| Crystal | Symmetry | Case | Method | Remark | Result | experimental value |
|---|---|---|---|---|---|---|
| α-manganese(II) sulfate | - | - | r2SCAN+U | - | E_hull 0.0 meV atom⁻¹; crystallographic density D_x 3.44 g/cc | density = 3.46 g/cm³ (α, X-ray density, from lattice constants) |
| NbNiSn | F-43m | at 3 GPa | r2SCAN meta-GGA | - | lowest optical phonon frequency at Γ (imaginary shown as negative) 199.7 1/cm | - |
| Zr3Sn2S8 | C2/m | holes | r2SCAN with spin–orbit coupling | The undoped crystal's own electrons and holes change the coefficient by 10 μV/K or more up to 10¹⁸ per cm³ at 600 K and up to 10¹⁹ at 900 K, and the second set's often at heavier doping and lower temperature too. Those values hang on the gap, and on giving electrons and holes the same relaxation time. r2SCAN usually makes a gap too narrow. HSE06 gives these bands a gap of 1.03 eV | max. power factor/τ (T = 300 K) 7.9 ×10¹⁰ W/(m K² s); max. power factor/τ (T = 600 K) 22 ×10¹⁰ W/(m K² s); max. power factor/τ (T = 900 K) 34 ×10¹⁰ W/(m K² s) | - |
| Mg(BF4)F | C2/c | conduction-band electrons | HSE06 with spin–orbit coupling | - | max. power factor/τ (T = 300 K) 3.3 ×10¹⁰ W/(m K² s); max. power factor/τ (T = 600 K) 9.3 ×10¹⁰ W/(m K² s); max. power factor/τ (T = 900 K) 17 ×10¹⁰ W/(m K² s) | - |
| Na6MgS4 | P63mc | interstitial S | r2SCAN with HSE06 band edges | - | transition level ε(-/2-) measured from the VBM 2.57 eV; transition level ε(-/2-) measured down from the CBM 0.99 eV | - |
| ZrPd6Zn | P4/mmm | neutral zirconium vacancy (V_{Zr}), 32-atom cell | r2SCAN meta-GGA | - | average outward movement of the atoms coordinating the defect site -0.017 Å; maximum atomic displacement in the host lattice 0.057 Å | - |
| CsDyZnTe3 | Cmcm | at 300 K | r2SCAN+rVV10 | - | median v_g (heat carriers, lowest-κ direction) 0.70 km s⁻¹; median lifetime of the phonons responsible for heat conduction along the hardest heat-flow direction 15 ps | - |
| BaAu3Al | Immm | - | r2SCAN meta-GGA | - | Drude plasma frequency 3.88 eV; v_F,rms 6.14 ×10⁵ m/s; ρ_0λ product 22.0 ×10⁻¹⁶ Ω m²; plasma frequency along the direction where it is lowest 3.32 eV; largest intraband plasma frequency 4.29 eV; best-axis ρλ 18.5 ×10⁻¹⁶ Ω m² | - |
| Li2PO2N | Cmc21 | - | r2SCAN meta-GGA | - | dominant Raman mode frequency 688 1/cm; percentage share of the strongest Raman line in the spectrum's area 24; scattering efficiency of the most intense Raman band 24 ×10⁻⁹ per cm per sr; total Raman efficiency S_tot 100 ×10⁻⁹ per cm per sr; mean ε_∞ 2.85 | - |
| orthorhombic copper germanate | Pmma | - | r2SCAN meta-GGA | not the ground state | largest on-site spin moment 0.687 μ_B | - |
| MoS2/MoxW1−xSe2 (x = 0.75) vdW heterojunction | - | - | r2SCAN+rVV10 with HSE06 band edges | - | conduction band offset (MoS2 relative to Mo0.75W0.25Se2) -0.408 eV | - |
| Ti8Re | I4/mmm | - | PET-OMat-S (machine-learned potential) | without LO-TO splitting | top zone-centre optical mode 269 1/cm | - |
| amorphous Al61Zr25Ti14 oxide | - | - | r2SCAN+rVV10 | a learned potential made the glass | mass density ρ_m 3.96 g/cc | - |
| MgHg2Cd2Se5 | I-4m2 | (001)-oriented surface, outermost layer half a plane of Hg, subsurface Se and Hg, from the bulk band edges | HSE06 hybrid DFT | - | conduction band minimum below the vacuum level 4.8 eV | - |
| C14H12Br2CdN4S2 | P-1 | - | r2SCAN+rVV10 | - | electric field gradient V_zz at Cd 4.40 ×10²¹ V/m²; η_Q(Cd) 0.64 | - |
| aluminum niobate | F-43m | - | r2SCAN shifted to the HSE06 gap | - | static index of refraction (electronic only) 1.54; high-frequency dielectric constant ε_∞ 2.36; refractive index at a wavelength of 589 nm 1.56; ν_d 36; threshold energy for direct absorption of 1 per micrometer 6.58 eV; calculated absorption onset energy minus bandgap 0.00 eV | - |
| BaCuMgF7 | P2_1/c | - | r2SCAN meta-GGA | - | average self-force constant of Ba 93 N/m; average self-force constant of Cu 406 N/m; average self-force constant of Mg 193 N/m; average self-force constant of F 119 N/m | - |
| RbCa2Cl5 | Immm | +3.6% shear strain between [010] and [100] | HSE06 hybrid DFT | - | mean NN distance 2.858 Å; smallest first-neighbour distance of calcium 2.711 Å; d_max from Ca to its first coordination shell 2.882 Å | - |
| Zr3Pd3Zn2 | P6_3/mcm | - | r2SCAN meta-GGA | - | CIE L* 81; redness (a*) -1; b* value 5; chroma C* 5 | - |
| Sr2ReO4 | I4/m | - | HSE06 hybrid DFT | - | net spin moment 0.0 μ_B/atom | - |
| P(010) on top of Cu3NbS4(110) | - | - | r2SCAN+rVV10 | - | d_min (film–substrate) 2.29 Å | - |
| FeV3(PO4)6 | R3 | - | r2SCAN+U and HSE06 | - | maximum e_33 over all directions 0.49 C/m2; maximum d_33 over all directions 4.2 pC/N; maximum shear piezoelectric coefficient d 8.0 pC/N; hydrostatic charge coefficient d_h (absolute value) 2.9 pC/N; maximum longitudinal g coefficient 21.2 mV m/N; maximum piezoelectric coupling k² for the thickness mode 0.9 % | - |
| Ca10InNb5O24 | P1 | - | HSE06 hybrid DFT | - | ΔH_f -3.0 eV per atom | - |
| BaAu2S2 | I41/amd | (101) surface, ending in half a plane of Au over BaS | r2SCAN+rVV10 | - | displacement of surface gold atoms away from the middle of the slab -1.40 Å | - |